Q: What does r²SCAN give for Pa3Al (I4/mmm, tetragonal)?
A: The magnetic moment is 0.00 μB/formula unit.

Q: What does r²SCAN give for SrTl4 (I4/m, tetragonal)?
A: The magnetic moment is 0.00 μB/formula unit.

Q: What does HSE give for Co3Ni (Pm-3m)?
A: The magnetic moment is 6.19 μB/formula unit.

Task: estimate the PBE+U result for Fe6GeO8 (Cc).
Answer: magnetic moment 0.00 μB/formula unit

Q: What does r²SCAN give for LiCoVF6 (P321) (remark: another spin order may be lower)?
A: The magnetic moment is 1.00 μB/formula unit.

Q: What does r2SCAN+rVV10 give for Cs2TlUCl6 (P21/c, monoclinic) (remark: the magnetic order is undecided)?
A: The magnetic moment is 3.0 μB/formula unit.

Q: What does r²SCAN give for CoNi3Cu4 (P-4m2, tetragonal) (remark: another spin order may be lower)?
A: The magnetic moment is 3.27 μB/formula unit.

Q: What does r²SCAN give for Sr6IrZn2 (P21/c)?
A: The magnetic moment is 0.33 μB/formula unit.

Task: estimate the r²SCAN result for CuPd3O6 (R3, rhombohedral).
Answer: magnetic moment 0.99 μB/formula unit

Q: What does GGA-PBEsol give for HgThF6 (P21/m, monoclinic)?
A: The magnetic moment is 0.00 μB/formula unit.

Task: estimate the optB86b-vdW result for Ba4Cu (Cmce, orthorhombic).
Answer: magnetic moment 0.00 μB/formula unit

Q: What does r²SCAN give for Ac2Hf3O9 (Imm2)?
A: The magnetic moment is 0.00 μB/formula unit.

Q: What does r²SCAN give for Y2CuGe (P21/m, monoclinic)?
A: The magnetic moment is 0.86 μB/formula unit.

Task: estimate the r²SCAN result for CoNi5 (Amm2).
Answer: magnetic moment 5.44 μB/formula unit

Task: estimate the HSE06+D3 result for β-aluminium titanate.
Answer: magnetic moment 0.00 μB/formula unit

Task: estimate the HSE result for Ba2InHO3 (P4/nmm, tetragonal).
Answer: magnetic moment 0.00 μB/formula unit

Q: What does r²SCAN give for KAuSe2 (Immm)?
A: The magnetic moment is 0.00 μB/formula unit.

Q: What does r2SCAN+rVV10 give for tetragonal strontium magnesium tungstate?
A: The magnetic moment is 0.00 μB/formula unit.

Task: estimate the r²SCAN result for Ni5Zn3B2 (P4/mbm, tetragonal).
Answer: magnetic moment 0.00 μB/formula unit

Task: estimate the LDA result for Pd3Ni (P63/mmc, hexagonal).
Answer: magnetic moment 1.81 μB/formula unit

Task: estimate the r2SCAN+U result for Zn2NiO4 (Imma).
Answer: magnetic moment 0.00 μB/formula unit

Q: What does r²SCAN give for Gd4Co3Al5 (R-3m, rhombohedral)?
A: The magnetic moment is 0.00 μB/formula unit.

Q: What does HSE give for Cs2Y2OF6 (Immm, orthorhombic)?
A: The magnetic moment is 0.00 μB/formula unit.

Q: What does r2SCAN+rVV10 give for CsNa2Cu3As2 (R-3m, rhombohedral)?
A: The magnetic moment is 0.00 μB/formula unit.